At the r2SCAN+rVV10 level, NbAu2(10-10) on a TbPO4(100) substrate shows a minimum atom–atom distance between film and substrate of 2.14 angstrom and a dipole potential step across the interface of 0.54 eV. According to r2SCAN and r2SCAN+rVV10, AgAlSe2 (space group P-4m2) (remark: signs depend on the cell's orientation) has a r51^ion of 1.02 pm/V and a r13^ion of 0.36 pm/V. At the r2SCAN level, NpO6SrTi (space group P-31c) shows an enthalpy of formation of -3.25 eV per atom. At the r2SCAN level, BiCuYb (space group P63mc) shows a normalized first moment of the occupied Bi 6s projected density of states about EF of -11.91 eV, a Bi 6p orbital occupancy per atom of 3.7 and a normalized first moment of the occupied Bi 6p projected density of states about EF of -3.48 eV. According to r2SCAN0, ClMoNa3O4 (space group P4/nmm) has a computed smallest direct gap of 7.22 eV. According to r2SCAN+rVV10, AsCuInO5 (space group P21/c) has a density ρ of 5.71 g cm⁻³, an energy above the convex hull of competing phases of 57 meV per atom and a cohesive energy Ec of 4.41 eV per atom. According to r2SCAN+rVV10, Ta2N(10-10) on a FeP2(010) substrate (remark: this method failed a lab check: work of separation) has a W_sep of 3.50 J m-2. According to r2SCAN+rVV10, AsP (space group R-3m) (absolute temperature 300 K) has a frequency at which the normalised accumulated lattice thermal conductivity reaches 50% of 91 cm⁻¹ and a frequency at which the normalised accumulated lattice thermal conductivity reaches 90% of 140 cm⁻¹. At the r2SCAN+rVV10 with HSE06 band edges level, a film of perovskite CaSnO3(001) on Co3O4(110), lattice match 2 shows a ΔEv (film relative to the substrate) of -1.61 eV and a ΔEc (film relative to the substrate) of -0.606 eV. According to r2SCAN+rVV10, HP15 (space group P-1) has a computed VBM–CBM gap of 1.59 eV. According to r2SCAN+rVV10, Cu2GaInTe4 (space group I-42m) (absolute temperature 300 K) has a lattice thermal conductivity of 9.5 W/m·K, a lattice thermal conductivity without isotope scattering of 9.7 W/m·K, a lattice thermal conductivity κL for 100 nm grains of 4.1 W/m·K, a phonon thermal diffusivity of 6.7 mm²/s, a ρc_v of 1.41 MJ/(m³ K) and a heat-capacity-weighted relative anharmonic linewidth (% of phonon frequency) of 1.3. At the r2SCAN+rVV10 level, K2Np2PuS6 (space group C2/m) shows a net spin moment of 1.09 Bohr magnetons per atom.